Computed values

zinc-blende SnC (F$\bar{4}$3m); GGA-PBEsol; mixing energy relative to Sn and C in the Fd$\bar{3}$m structure 752.7 meV/atom